Computed values

rev-vdW-DF2 gives CrB-type nickel monoboride a density of electronic states g(E) within roughly 0.2 eV on either side of the Fermi level of 0.296 states/eV per atom and a Fermi velocity averaged over the Fermi surface of 4.428 10⁵ m/s.